DFT results

compound  symmetry  system  experiment  method  calculated VBM–CBM gap [eV]
orthorhombic intermetallic TaWRu4  Cmmm, #65  -  -  HSE12s  0.00
trigonal cesium potassium zinc hydride CsK3Zn2H8  P-3m1, #164  -  -  HSE  3.81
Zr3GeO8  I-42m  -  -  HSE  5.73
ScCoNiSn  F-43m  -  -  GGA-PBEsol  0.00
monoclinic rubidium silver cadmium sulfide RbAgCdS2  P2/c, #13  -  -  DFT-LDA  1.57
orthorhombic lead oxide Pb3O4  Pbam, #55  biaxially strained by -1% in the (001) plane  unstrained Pb3O4 (red lead, P42/mbc): band gap 2.14 eV  HSE12s  2.02
orthorhombic yttrium nickel selenide Y2NiSe  Cmcm, #63  -  -  r²SCAN  0.00
cubic K3SbO4  P-43n, #218  biaxially strained by -1.5% in the (001) plane  -  BLYP+D3  2.83
trigonal Zn3SSe2  P31m, #157  -  -  HLE16  2.86
C8H16CdCl4N6  P-1  -  -  HSE  4.89
K2Li2PuO4  C2/m  -  -  r2SCAN+U  2.17
Ca4Ni11FeO16  P1  -  -  r2SCAN+U  2.22